Computed values

| Crystal | Space group | Case | Functional | Result |
|---|---|---|---|---|
| Bi2AgRbSe4 | R-3m, rhombohedral | element: Ag | PET-MAD, harmonic (on a structure that the potential relaxed and DFT didn't) | upper-to-lower edge frequency ratio of the lowest phonon band gap (machine-learning potential, 1 if no gap) 1; zero-point vibrational energy (ZPVE) from a machine-learning interatomic potential 16.2 meV/atom; MLIP vibrational entropy S_vib at 298 K 395.2 J/(mol K); constant-volume heat capacity CV at 298 K (MLIP, harmonic approximation) 196.0 J/(mol K); centroid of the Ag partial VDOS from a machine-learned force field (MLFF) 55 cm^-1; rms displacement of Ag along one axis at 298 K from a machine-learned potential 0.171 Å |
| RuCe2N3H | Immm, orthorhombic | element: H | a learned potential, harmonic, on a structure that the potential relaxed and DFT didn't | upper-to-lower edge frequency ratio of the lowest phonon band gap (machine-learning potential, 1 if no gap) 1.17; zero-point vibrational energy (ZPVE) from a machine-learning interatomic potential 73.0 meV/atom; MLIP vibrational entropy S_vib at 298 K 145.6 J/(mol K); centroid of the H partial VDOS from a machine-learned force field (MLFF) 1001 cm^-1; rms displacement of H along one axis at 298 K from a machine-learned potential 0.157 Å |